Simulation summary

At the rev-vdW-DF2 level, Nb$_2$O$_5$ in P2$_1$/m, no. 11 shows a unit cell volume of 177.9 Å³, a number of atoms in the cell of 14 and a volume per atom of 12.71 Å³.
At the PBEsol level, Al$_5$NAs$_2$PSb in Cm, no. 8 shows a unit cell volume (20 atoms) of 403.0 Å³.
At the LAK level, NiAs-type MoN in P63/mmc shows a conventional cell volume (4 atoms) of 41.23 Å³.
According to optB88-vdW, Zn2SnSiO6 in R3 has a cell volume (hexagonal axes) of 308.1 Å³ and a number of atoms in the cell of 30.
At the r2SCAN+D3(BJ) level, C6H11NS5 in P1 shows a unit cell volume (Z = 1) of 268.8 Å³ and a volume per atom of 11.68 Å³.
At the PBEsol level, TiHf$_2$GeC$_4$ in P3m1, no. 156 shows a conventional cell volume of 113.2 Å³ and a number of atoms in the cell of 8.
At the HSE06 level, Cu$_3$Co$_3$Pt$_2$ in C222, no. 21 (remark: doubtful: the cell isn't fully relaxed) shows a unit cell volume of 210.7 Å³ and a number of formula units Z of 2.
At the SevenNet-l3i5 (machine-learned potential) level, TiAl$_2$BaO$_6$ in I$\bar{4}$2m, no. 121 shows a unit cell volume (Z = 2) of 219.4 Å³.
At the PBEsol level, 3C-GaP shows a cell volume of 160.8 Å³, a number of atoms in the cell of 8 and a volume per atom of 20.10 Å³.
According to r2SCAN, α-GaF$_3$ has a cell volume (hexagonal axes) of 276.5 Å³ and a number of atoms in the cell of 24.
According to PBE, ZrCo$_2$Si$_2$ in I4/mmm, no. 139 has a unit-cell volume of 135.4 Å³ and a number of atoms in the cell of 10.
According to rev-vdW-DF2, ordered TlSe$_{0.75}$S$_{0.25}$ in Fmm2, no. 42 has a cell volume V (32 atoms) of 919.8 Å³.